Computed values

## La6PtZn5 [Cmmm]
DFT (r2SCAN) results
unscreened plasma energy of the conduction electrons: 3.22 eV
minimum principal-axis bare plasma energy ħω_p,min: 3.15 eV
lowest plasmon energy: 11.75 eV
LSPR quality factor −ε′/ε″ (λ = 633 nm): 0.20
solar absorptivity of the opaque material: 37 %
T_lum (film thickness 10 nm): 22 %

## MgPd₆Zn₅ [Cmmm, No. 65]
DFT (r2SCAN) results
unscreened plasma energy of the conduction electrons: 6.95 eV
minimum principal-axis bare plasma energy ħω_p,min: 5.94 eV
LSPR quality factor −ε′/ε″ (λ = 633 nm): 0.66
solar absorptivity of the opaque material: 32 %
T_lum (film thickness 10 nm): 38 %
spectral extent of optical hyperbolicity: 0.00 eV

## MgCuAu₄Al₂ [R3̄m, No. 166]
DFT (r2SCAN) results
unscreened plasma energy of the conduction electrons: 8.29 eV
minimum principal-axis bare plasma energy ħω_p,min: 8.12 eV
lowest plasmon energy: 14.93 eV
LSPR quality factor −ε′/ε″ (λ = 633 nm): 0.52
solar absorptivity of the opaque material: 23 %
T_lum (film thickness 10 nm): 20 %

## TaGaAl₂ [I4/mmm, No. 139]
DFT (r2SCAN) results
unscreened plasma energy of the conduction electrons: 2.28 eV
minimum principal-axis bare plasma energy ħω_p,min: 2.02 eV
lowest plasmon energy: 18.07 eV
solar absorptivity of the opaque material: 49 %
T_lum (film thickness 10 nm): 13 %
spectral extent of optical hyperbolicity: 0.00 eV

## La₂AuZn₂ [C2/m, No. 12]
DFT (r2SCAN) results
unscreened plasma energy of the conduction electrons: 2.53 eV
minimum principal-axis bare plasma energy ħω_p,min: 2.19 eV
lowest plasmon energy: 12.15 eV
LSPR quality factor −ε′/ε″ (λ = 633 nm): 0.56
solar absorptivity of the opaque material: 36 %
T_lum (film thickness 10 nm): 31 %

## Sc₂MgZr [R3m, No. 160]
DFT (r2SCAN) results
unscreened plasma energy of the conduction electrons: 2.52 eV
minimum principal-axis bare plasma energy ħω_p,min: 1.25 eV
lowest plasmon energy: 13.34 eV
LSPR quality factor −ε′/ε″ (λ = 633 nm): 0.65
solar absorptivity of the opaque material: 36 %
T_lum (film thickness 10 nm): 34 %

## Ca6Zn5In [Cmmm]
DFT (r2SCAN) results
unscreened plasma energy of the conduction electrons: 4.80 eV
minimum principal-axis bare plasma energy ħω_p,min: 4.49 eV
lowest plasmon energy: 11.47 eV
LSPR quality factor −ε′/ε″ (λ = 633 nm): 0.24
solar absorptivity of the opaque material: 31 %
T_lum (film thickness 10 nm): 35 %

## Ca₄AlSn₃ [Pmm2, No. 25]
DFT (r2SCAN) results
unscreened plasma energy of the conduction electrons: 2.35 eV
minimum principal-axis bare plasma energy ħω_p,min: 0.93 eV
lowest plasmon energy: 12.04 eV
solar absorptivity of the opaque material: 56 %
T_lum (film thickness 10 nm): 26 %
spectral extent of optical hyperbolicity: 0.56 eV

## Pd₇As [Fm3̄m, No. 225]
DFT (r2SCAN) results
unscreened plasma energy of the conduction electrons: 3.38 eV
lowest plasmon energy: 22.06 eV
LSPR quality factor −ε′/ε″ (λ = 633 nm): 0.42
solar absorptivity of the opaque material: 32 %
T_lum (film thickness 10 nm): 16 %
mean imaginary dielectric constant ε₂ due to interband transitions at wavelengths of 800 to 2500 nm: 63

## Ti₂Co₃In [P4/mmm, No. 123]
DFT (r2SCAN) results
unscreened plasma energy of the conduction electrons: 3.16 eV
minimum principal-axis bare plasma energy ħω_p,min: 1.37 eV
lowest plasmon energy: 14.64 eV
solar absorptivity of the opaque material: 48 %
T_lum (film thickness 10 nm): 17 %
spectral extent of optical hyperbolicity: 0.21 eV

## LaRhGe₃ [I4mm, No. 107]
DFT (r2SCAN) results
unscreened plasma energy of the conduction electrons: 4.05 eV
minimum principal-axis bare plasma energy ħω_p,min: 3.99 eV
lowest plasmon energy: 15.64 eV
solar absorptivity of the opaque material: 44 %
T_lum (film thickness 10 nm): 21 %
spectral extent of optical hyperbolicity: 0.00 eV

## Tm₂CdGe₂ [P4/mbm, No. 127]
DFT (r2SCAN) results
unscreened plasma energy of the conduction electrons: 3.13 eV
minimum principal-axis bare plasma energy ħω_p,min: 2.90 eV
lowest plasmon energy: 15.07 eV
solar absorptivity of the opaque material: 50 %
T_lum (film thickness 10 nm): 22 %
spectral extent of optical hyperbolicity: 0.00 eV

## La₂YSe₃ [P3̄m1, No. 164]
r2SCAN+rVV10 results
unscreened plasma energy of the conduction electrons: 5.25 eV
minimum principal-axis bare plasma energy ħω_p,min: 5.12 eV
lowest plasmon energy: 11.60 eV
LSPR quality factor −ε′/ε″ (λ = 633 nm): 0.91
solar absorptivity of the opaque material: 39 %
T_lum (film thickness 10 nm): 71 %

## Nb₃CuAl₃Si₂ [P6̄2m, No. 189]
DFT (r2SCAN) results
unscreened plasma energy of the conduction electrons: 3.13 eV
minimum principal-axis bare plasma energy ħω_p,min: 2.81 eV
lowest plasmon energy: 19.13 eV
solar absorptivity of the opaque material: 46 %
T_lum (film thickness 10 nm): 28 %
spectral extent of optical hyperbolicity: 0.00 eV

## ScMg₂Zn [Cmcm, No. 63]
DFT (r2SCAN) results
unscreened plasma energy of the conduction electrons: 4.18 eV
minimum principal-axis bare plasma energy ħω_p,min: 3.87 eV
lowest plasmon energy: 12.27 eV
LSPR quality factor −ε′/ε″ (λ = 633 nm): 0.33
solar absorptivity of the opaque material: 38 %
T_lum (film thickness 10 nm): 26 %

## Ca₂Os₃B₅ [C2, No. 5]
DFT (r2SCAN) results
unscreened plasma energy of the conduction electrons: 2.57 eV
minimum principal-axis bare plasma energy ħω_p,min: 1.96 eV
lowest plasmon energy: 19.60 eV
solar absorptivity of the opaque material: 59 %
T_lum (film thickness 10 nm): 37 %
spectral extent of optical hyperbolicity: 0.00 eV

## TaNb₁₄Sn [P4/mmm, No. 123]
DFT (r2SCAN) results
unscreened plasma energy of the conduction electrons: 5.31 eV
lowest plasmon energy: 20.68 eV
LSPR quality factor −ε′/ε″ (λ = 633 nm): 0.46
solar absorptivity of the opaque material: 33 %
T_lum (film thickness 10 nm): 24 %
spectral extent of optical hyperbolicity: 0.00 eV

## AuSbAs₂ [C2/m, No. 12]
DFT (r2SCAN) results
unscreened plasma energy of the conduction electrons: 6.88 eV
minimum principal-axis bare plasma energy ħω_p,min: 5.88 eV
lowest plasmon energy: 17.24 eV
LSPR quality factor −ε′/ε″ (λ = 633 nm): 0.52
solar absorptivity of the opaque material: 33 %
T_lum (film thickness 10 nm): 22 %

## SrMgZn₂ [Pnma, No. 62]
DFT (r2SCAN) results
unscreened plasma energy of the conduction electrons: 4.05 eV
minimum principal-axis bare plasma energy ħω_p,min: 3.31 eV
lowest plasmon energy: 10.42 eV
LSPR quality factor −ε′/ε″ (λ = 633 nm): 1.4
solar absorptivity of the opaque material: 26 %
T_lum (film thickness 10 nm): 40 %

## SrCuP₂ [Cmcm, No. 63]
DFT (r2SCAN) results
unscreened plasma energy of the conduction electrons: 5.62 eV
minimum principal-axis bare plasma energy ħω_p,min: 1.23 eV
lowest plasmon energy: 14.73 eV
solar absorptivity of the opaque material: 44 %
spectral extent of optical hyperbolicity: 1.31 eV

## WFeCo₂ [P4/mmm, No. 123]
DFT (r2SCAN) results
unscreened plasma energy of the conduction electrons: 4.37 eV
minimum principal-axis bare plasma energy ħω_p,min: 4.05 eV
lowest plasmon energy: 16.88 eV
solar absorptivity of the opaque material: 36 %
T_lum (film thickness 10 nm): 9 %
spectral extent of optical hyperbolicity: 0.00 eV

## LaYAuZn [P4mm, No. 99]
DFT (r2SCAN) results
unscreened plasma energy of the conduction electrons: 3.70 eV
minimum principal-axis bare plasma energy ħω_p,min: 3.04 eV
lowest plasmon energy: 11.94 eV
LSPR quality factor −ε′/ε″ (λ = 633 nm): 0.31
solar absorptivity of the opaque material: 39 %
T_lum (film thickness 10 nm): 30 %

## BaSr2Au9 [R-3m]
DFT (r2SCAN) results
unscreened plasma energy of the conduction electrons: 3.86 eV
minimum principal-axis bare plasma energy ħω_p,min: 3.73 eV
LSPR quality factor −ε′/ε″ (λ = 633 nm): 1.2
solar absorptivity of the opaque material: 33 %
T_lum (film thickness 10 nm): 46 %
spectral extent of optical hyperbolicity: 0.00 eV

## TiPd5Cu4 [P4/mmm]
DFT (r2SCAN) results
unscreened plasma energy of the conduction electrons: 3.51 eV
minimum principal-axis bare plasma energy ħω_p,min: 3.38 eV
LSPR quality factor −ε′/ε″ (λ = 633 nm): 0.39
solar absorptivity of the opaque material: 37 %
T_lum (film thickness 10 nm): 22 %
spectral extent of optical hyperbolicity: 0.00 eV